Calculated properties

Crystal; Symmetry; System; Theory; Remark; Result
In2GaBSb4; I-42m; -; PET-OMAD-S (machine-learned potential); -; volume per atom 28.2 Å³/atom
Au5Zn3; Immm; -; r2SCAN meta-GGA; -; electronic density of states N(E_F) with SO coupling 0.28 per eV per atom
Ag3LaSb2(10-10) surface; P-3m1; 12.0 Å thick layer; HSE06 hybrid DFT; doubtful: it includes the strain energy of another functional's geometry; γ_surf 0.76 J/m2
Ca2Ru0.5Sb1.5O7; Fd-3m; chemically disordered alloy; r2SCAN meta-GGA; -; heat of formation -2.23 eV atom⁻¹
H6Na2Pd; Fm-3m; -; r2SCAN meta-GGA; -; volume per atom 10.7 Å³/atom
Cr2Li3PaTe6; C2/m; -; r²SCAN+rVV10; -; electronic density of states at the Fermi level N(E_F) 0.29 per eV per atom
Sc2HfGa; -; (110) film, about 9 Å thick (on the ordered crystal's own axes), with Pb for the outermost Ga; DFT (PBEsol); -; workfunction 4.04 eV
AlP; P4_2/mnm; -1.5% (100) biaxial strain; DFT-LDA; without LO-TO splitting; ω_max(Γ) 474 1/cm
PSc2Te2; R-3m; ultrathin sheet, layer number N = 1; rVV10; -; workfunction 5.55 eV
Al4Cu5Zn; P4/mmm; -; r2SCAN meta-GGA; -; "absorption cross section per unit volume of a small sphere in water from 400 to 700 nm 8.5 μm²/μm³; absorption cross section per unit volume of a small sphere in water from 700 to 1350 nm 3.2 μm²/μm³"
GeMgPt; F-43m; -; r2SCAN meta-GGA; -; "Pt 5d partial density of states at the Fermi level per eV per Pt atom 0.30; Ge 4s partial density of states at the Fermi level per eV per Ge atom 0.065; Ge 4p partial density of states at the Fermi level per eV per Ge atom 0.70"
Hg4SeS3; Pmn21; -; HSE06 hybrid DFT; -; "calculated minimum vertical gap between the valence and conduction bands 0.30 eV; calculated SOC-corrected band gap 0.28 eV; calculated minimum vertical band gap in the presence of SOC 0.28 eV"
Bi2CaSrZn; Cmc2_1; -; HSE06 + SOC; -; "thermoelectric power of the undoped crystal at 300 K -13 uV/K; thermoelectric power of the undoped crystal at 600 K -20 uV/K; thermoelectric power of the undoped crystal at 900 K -23 uV/K"
AgZn2AlSe4; I-42m; Mg on Al's site, in the growth that favours it most; r²SCAN with HSE06 band edges; -; "formation energy (charge +1, Fermi level at VBM) 1.30 eV; formation energy (charge 0, Fermi level at VBM) 1.26 eV; formation energy (charge -1, Fermi level at VBM) 1.41 eV"
Ca2MoO6Ta; P2_1/m; -; r²SCAN+U; -; "ratio of bulk to shear moduli (K/G) 1.98; v_l 6.84 km/s; v_t 3.76 km/s; v_m 4.19 km/s; Debye characteristic temperature 541 K; κ_L,min 1.5 W m⁻¹ K⁻¹"
O20Sn9Ti; C2/m; -; r2SCAN meta-GGA; -; effective mass of electrons 0.27 mₑ